Simulation summary

Task: estimate the r²SCAN result for monoclinic Hf2PtCu intermetallic in P21/m.
Answer: energy above hull 3 meV/atom, cohesive energy 6.27 eV/atom, states at Fermi level 0.57 per eV per atom, unenhanced Sommerfeld coefficient 5.36 mJ/(mol K²), density 14.33 g/cm³ and formation energy with spin-orbit coupling -0.706 eV/atom

Task: estimate the r²SCAN result for tetragonal VFe2Pt intermetallic in P4/mmm.
Answer: energy above hull 36 meV/atom, cohesive energy 5.24 eV/atom, states at Fermi level 0.61 per eV per atom, unenhanced Sommerfeld coefficient 5.80 mJ/(mol K²), density 11.3 g/cm³ and formation energy with spin-orbit coupling -0.313 eV/atom